First-principles data

r²SCAN+rVV10 run on C18H15BrO3 (P21) finished: shortest C–H bond length = 1.08 Å, shortest C–O bond length = 1.20 Å, distance between nearest carbon atoms = 1.34 Å, shortest C–Br bond length = 1.90 Å
SevenNet-0+D3(BJ) (machine-learned potential) run on C12H12S4 (P21/c), at 8 GPa finished: lowest zone-centre optic mode frequency (negative when imaginary) = 36.29 cm⁻¹
r2SCAN run on Sc2HfSiO4(AsO4)2 (Imma), (010) surface finished: surface IP = 7.46 eV
r²SCAN+U and HSE06 run on pyrochlore Mn₂In₂O₇ finished: ν of the strongest IR band = 468 cm⁻¹, intensity of the strongest infrared line = 6466 km/mol, total IR intensity = 11752 km/mol, highest longitudinal-optic (LO) polar mode frequency = 734 cm⁻¹